Simulation summary

Q: What does r2SCAN meta-GGA give for orthorhombic BiCHf3 in Cmcm, orthorhombic?
A: The states at the Fermi level per eV per atom of its element (Hf 5d) is 0.54, the states at the Fermi level per eV per atom of its element (C 2p) is 0.060, the states at the Fermi level per eV per atom of its element (Bi 6s) is 0.014 and the states at the Fermi level per eV per atom of its element (Bi 6p) is 0.18.

Q: What does r2SCAN meta-GGA give for monoclinic intermetallic Fe7Ni3 in C2/m, monoclinic?
A: The resistivity times mean free path along worst axis is 12.1 ×10⁻¹⁶ Ω m² and the spin polarisation of current is 82 %.